Formula; Space group; Theory; Unit cell volume [Å³]; Number of atoms in the cell; Volume per atom [Å³]
MgZrCoNi; F-43m; r2SCAN meta-GGA; 241.4; 16; 15.09
RuCo2Si3; P4/mmm; PET-OMAD-S (machine-learned potential); 66.36; 6; 11.06